| crystal | symmetry | system | method | remark | result |
|---|---|---|---|---|---|
| La3CoRu | P21/m | - | r2SCAN meta-GGA | - | largest sphere-integrated spin magnetic moment 1.15 μ_B |
| Ba2HfTe2S2 | No. 139 | - | HSE06 + SOC | - | Seebeck coefficient α at 300 K without doping -160 μV/K; Seebeck coefficient α at 600 K without doping -129 μV/K; Seebeck coefficient α at 900 K without doping -115 μV/K |
| ordered Hg0.8Zn0.2Se0.4Te0.6 | No. 160 | -3% biaxial strain in the (11-20) plane | LC-ωPBE+SOC | - | mean atomic volume 28.7 Å³/atom |
| Cu2NiSn3 | Cmmm | - | BEEF-vdW | - | mean atomic volume 19.4 Å³/atom |
| La6FeBi2 | No. 225 | - | r2SCAN+rVV10 | - | nearest-neighbour La–Fe distance 2.60 Å; nearest-neighbour La–Bi distance 3.65 Å |
| Rb2Cr2O7 | C2/c | electrons | r2SCAN + SOC | The electrons are so heavy that they may hop rather than move in bands, which the calculation assumes | 900 K Seebeck coefficient when doped to 1e+18 carriers per cubic centimeter -859 μV/K; 900 K Seebeck coefficient when doped to 1e+19 carriers per cubic centimeter -660 μV/K; 900 K Seebeck coefficient when doped to 1e+20 carriers per cubic centimeter -462 μV/K; 900 K Seebeck coefficient when doped to 1e+21 carriers per cubic centimeter -262 μV/K |
| CuAu3Te2 | No. 166 | - | r2SCAN+rVV10 | - | electron occupation of the 3d subshell per copper atom 9.8; VBM-referenced center of mass of the occupied Cu 3d partial DOS -1.76 eV; electron occupation of the 5d subshell per gold atom 9.7; VBM-referenced center of mass of the occupied Au 5d partial DOS -3.48 eV; electron occupation of the 5s subshell per tellurium atom 1.8; VBM-referenced center of mass of the occupied Te 5s partial DOS -11.38 eV |
| Ba2Ga3Bi2 | No. 12 | - | r2SCAN+rVV10 | - | modulus of the bismuth nuclear quadrupole coupling e²Qq/h 552 MHz; position of the highest-frequency peak in the bismuth NQR spectrum 89.4 MHz |
| (0 1 0)-oriented La5RuSn2 surface | No. 55 | La termination above Sn | r2SCAN meta-GGA | - | La surface-atom displacement along the outward normal, referenced to the slab center -0.13 Å |
| wurtzite ZnS | No. 186 | V_Zn center, in the growth that favours it most | r2SCAN with HSE06 band edges | further charges may be stable | formation energy in the +4 charge state with the Fermi level at the valence band maximum 2.34 eV; formation energy in the +2 charge state with the Fermi level at the valence band maximum 1.74 eV; formation energy in the 0 charge state with the Fermi level at the valence band maximum 2.78 eV; formation energy in the -1 charge state with the Fermi level at the valence band maximum 3.30 eV; formation energy in the -2 charge state with the Fermi level at the valence band maximum 4.52 eV |
| BiRhGeO6 | No. 163 | - | r2SCAN meta-GGA | - | average Bader volume per Bi atom 17.1 Å^3; average Bader volume per Rh atom 10.3 Å^3; average Bader volume per Ge atom 6.1 Å^3; average Bader volume per O atom 12.6 Å^3 |
| ordered Cd0.75Zn0.25Te | No. 121 | N_Te center, in the growth that favours it most | r2SCAN+rVV10 with HSE06 band edges | - | formation energy in the +1 charge state with the Fermi level at the valence band maximum 3.70 eV; formation energy in the 0 charge state with the Fermi level at the valence band maximum 3.32 eV; formation energy in the -1 charge state with the Fermi level at the valence band maximum 3.38 eV |
| PbAs2O6 | No. 162 | N_O center | r2SCAN with HSE06 band edges | - | E(+1/0) - E_VBM 0.28 eV; donor ionization energy (+1/0) 3.58 eV; acceptor ionization energy (0/-1) 1.14 eV; E_CBM - E(0/-1) 2.72 eV |
| Cmcm VB(010) on Pnma LaYO3(001) | - | - | r2SCAN+rVV10 | this method failed a lab check: work of separation | ideal work of separation 2.40 J m-2 |
| CsIO3 | No. 160 | - | DFT (PBEsol) | without LO-TO splitting | maximum zone-center phonon frequency (no LO-TO splitting) 706 cm^-1 |
| tetragonal zircon BiVO4 | I41/amd | - | DD-r2SCANH with spin-orbit coupling | - | computed VBM–CBM gap 3.88 eV |
| Dy5C2Br9 | P21/c | - | r2SCAN+rVV10 | - | electron density-of-states effective mass 6.9 m_0; effective conduction band density of states (300 K) 4.5e+20 per cm³; energy separation between the two lowest conduction bands 0.00 eV; effective mass of a hole (m*_h) 12 m_0; DOS effective mass m*_DOS (holes) 7.0 m_0; effective density of states for holes at T = 300 K 4.7e+20 per cm³ |
| AmI4 | No. 2 | - | HSE06 hybrid DFT | - | computed VBM–CBM gap 1.27 eV |
| Ca3Cu2Zn2As4 | No. 164 | O_As center, site 2d at 1/3 2/3 0.39 | r2SCAN with HSE06 band edges | further charges may be stable | acceptor ionization energy (0/-1) 0.01 eV; E_CBM - E(0/-1) 0.66 eV |
| Ni2IrAu | No. 123 | - | r2SCAN meta-GGA | - | magnitude of m_s(Ni) with SOC 0.65 μ_B; magnitude of m_s(Ir) with SOC 0.55 μ_B |
| defect chalcopyrite ZnGa2S4 | - | - | r2SCAN meta-GGA | - | mean atomic volume 21.0 Å³/atom |
| (0001)-oriented MnPd5 surface | No. 189 | 3 Pd termination above MnPd2 | r2SCAN meta-GGA | - | work function φ 5.17 eV |
| Cs2CaTeS | No. 46 | - | r2SCAN meta-GGA | - | electron effective mass m* 0.34 m_0 |
| amorphous Al2SiO5 | - | interstitial Li | HSE06 hybrid DFT | this method failed its lab check; a learned potential made the glass; HSE06 spreads holes too much in silica; the carrier often lies away from the defect | SD of the (+1/0) level above E_V over sites 0.26 eV |